Simulation summary

[DFT-PBEsol] ZrRu2SiGe (space group Pmmn), 2 + 2 superlattice: B_0 = 189 GPa
[DFT-r2SCAN] Ir2PtB2 (space group I4/mmm): B_0 = 272 GPa